KCdSb (P4/nmm); DFT-r2SCAN; conventional cell volume: 193.0 Å³; number of atoms in the cell: 6
In$_5$Si$_2$ (C2/m); DFT-r2SCAN; conventional cell volume (Z = 12): 2127 Å³
Nb$_2$TiO$_3$ (P4/mmm); DFT-r2SCAN; conventional cell volume (6 atoms): 72.30 Å³
Eu$_2$H$_3$Cl (P$\bar{3}$m1); GAM; conventional cell volume: 105.6 Å³; number of formula units Z: 1
C$_{11}$H$_{14}$N$_2$O (C2/c); r2SCAN+rVV10; conventional cell volume (112 atoms): 996.8 Å³
Zr5Se4 (I4/m); DFT-PBEsol; conventional cell volume (Z = 2): 385.4 Å³
LaSeO3F (P21/m); SevenNet-l3i5+D3(BJ) (machine-learned potential); conventional cell volume (Z = 2): 230.7 Å³
IrCs$_4$O$_4$ (C2/m); DFT-r2SCAN; conventional cell volume: 448.8 Å³; number of atoms in the cell: 18; volume per atom: 24.94 Å³
cubic SnBaO$_3$ (Pm$\bar{3}$m); DFT-PBEsol; conventional cell volume: 70.05 Å³; number of atoms in the cell: 5; volume per atom: 14.01 Å³
In$_5$Ca$_6$ (Immm); DFT-r2SCAN; conventional cell volume (22 atoms): 670.8 Å³; volume per atom: 30.49 Å³
Ba2Ca2HfTi3O12 (P-4); MACE-MPA-0 (machine-learned potential); conventional cell volume: 255.5 Å³; number of atoms in the cell: 20
La2Cu3Al (P63/mmc); DFT-r2SCAN; conventional cell volume: 232.7 Å³; number of atoms in the cell: 12
Al$_2$LaSrSi$_2$ (P$\bar{3}$m1); WC; conventional cell volume (6 atoms): 139.8 Å³
Zn$_3$MgO$_4$ (I$\bar{4}$2m); PET-OMAD-S (machine-learned potential); conventional cell volume: 189.2 Å³; number of formula units Z: 2
Al₂LaO₆Pr (#51); DFT-r2SCAN; conventional cell volume: 216.6 Å³; number of atoms in the cell: 20; volume per atom: 10.83 Å³
Zn$_2$STe (R3m); SevenNet-l3i5 (machine-learned potential); conventional cell volume (hexagonal axes): 898.3 Å³; number of formula units Z: 9